First-principles data

DFT-r2SCAN gives cubic YTiF₆ (Fm-3m) ((110) in-plane biaxial strain of -1%) a mass density of 2.957 g cm⁻³.
DFT-r2SCAN gives rhombohedral RbScS₂ (R-3m) a F_vib(50 K) of 34 meV/atom, a F_vib(100 K) of 30 meV/atom, a F_vib(200 K) of 13 meV/atom, a F_vib(298 K) of -16 meV/atom, a F_vib(600 K) of -145 meV/atom and a F_vib(1000 K) of -375 meV/atom.
r²SCAN+U+rVV10 predicts that monoclinic CsMoBr₆ (C2/c) has a magnetization of 0.046 T.
r²SCAN+rVV10 predicts that the Nb(110)/HfN(001) interface has an ideal work of separation (W_sep) of 3.18 J m-2, a work of adhesion W_ad (at most 2γ_metal) of 3.18 J m-2, a wetting angle θ of 73.6 ° and an interlayer distance at the interface of 2.23 Å.
MACE-MPA-0 (machine-learned potential) gives monoclinic Y₁₀BC (P2₁/m) (2/2 superlattice) a volume of 28 Å³/atom.
DFT-r2SCAN gives K2TiO3 (Cmcm) a √⟨u²⟩ per Cartesian component for K at 298 K of 0.131 Å, a √⟨u²⟩ per Cartesian component for Ti at 298 K of 0.084 Å and a √⟨u²⟩ per Cartesian component for O at 298 K of 0.125 Å.
r²SCAN+rVV10 gives a-MgO-Al₂O₃-B₂O₃-SiO₂ (22.4 mol% Al₂O₃, 10.5 mol% SiO₂ and 9.2 mol% B₂O₃, balance MgO) (remark: a learned potential made the glass) a ρ of 2.90 g cm⁻³.
DFT (LDA) gives KNiO6I (P312) (+1.2% uniaxial strain along [0001]) an electron effective mass of 2.97 m₀.
DFT-HSE06 gives an In_Cd center in hexagonal cadmium monosulfide (P6₃mc) (2b position, fractional coordinates 1/3, 2/3, 0.17) a donor level (0/+) above E_v of 2.14 eV and a donor level (0/+) below E_c of 0.03 eV.
DFT-HSE06 predicts that AlNbRu2Co2 (Imm2) (remark: doubtful: it includes the strain energy of another functional's geometry) has a formation energy per atom of 0.1 eV per atom.
DFT-r2SCAN predicts that CuInCr4Te8 (F-43m) has a mass density of 6.14 g cm⁻³, a decomposition energy ΔE_d (compound minus competing phases) of 0 meV/atom, a cohesive energy (E_coh) of 3.18 eV per atom and a density of states at the Fermi level of 0.06 per eV per atom.
DFT-r2SCAN predicts that the rhombohedral TiNb₁₅Co₁₆Ge₁₂Si₄(10-10) surface (R3m) (nonmagnetic calculation) has a γ_surf of 2.7 J m-2.